Computed values

DFT-r2SCAN gives 2H-CuAlO2 an energy above hull of 0.0 meV/atom, a cohesive energy of 5.58 eV/atom and a density of 5.14 g/cm³. As measured, CuAlO2 (rhombohedral, R-3m) has a density of 5.104 g/cm³ (X-ray).